Task: estimate the r²SCAN result for SrRu2GeP in I4mm, no. 107.
Answer: formation energy relative to the convex hull 0.0 meV atom⁻¹, cohesive energy per atom 5.14 eV atom⁻¹, electronic DOS g(EF) 0.42 per eV per atom, Sommerfeld parameter γ from the bare DOS at EF 5.00 mJ/(mol K²) and theoretical density 7.08 g/cm^3

Task: estimate the r²SCAN result for Mo9NiSi6 in I-42m, no. 121.
Answer: formation energy relative to the convex hull 41 meV atom⁻¹, cohesive energy per atom 5.59 eV atom⁻¹, electronic DOS g(EF) 0.52 per eV per atom, Sommerfeld parameter γ from the bare DOS at EF 19.5 mJ/(mol K²) and theoretical density 8.13 g/cm^3

Q: What does r²SCAN give for Fe2Rh5Ir2 in P-1, no. 2?
A: The formation energy relative to the convex hull is 65 meV atom⁻¹, the cohesive energy per atom is 5.70 eV atom⁻¹, the electronic DOS g(EF) is 1.05 per eV per atom, the Sommerfeld parameter γ from the bare DOS at EF is 22.32 mJ/(mol K²), the theoretical density is 13.73 g/cm^3 and the spin-orbit-corrected formation energy per atom is -0.062 eV atom⁻¹.

Q: What does r²SCAN give for Sc3Cu2Ga7 in R-3m, no. 166?
A: The formation energy relative to the convex hull is 69 meV atom⁻¹, the cohesive energy per atom is 3.76 eV atom⁻¹, the electronic DOS g(EF) is 0.31 per eV per atom, the Sommerfeld parameter γ from the bare DOS at EF is 8.8 mJ/(mol K²) and the theoretical density is 6.39 g/cm^3.